When rhombohedral AuInTe2 in R3m is calculated with DFT (PBEsol), the bulk resistivity × MFP, directional mean is 63.97 10⁻¹⁶ Ω m², the (ρλ)_ab is 58.52 10⁻¹⁶ Ω m², the ρλ along the c-axis is 78.63 10⁻¹⁶ Ω m², the Poisson's ratio (Hill) is 0.387, the polycrystalline longitudinal elastic wave velocity v_l is 3.003 km/s and the polycrystalline transverse sound velocity is 1.290 km/s.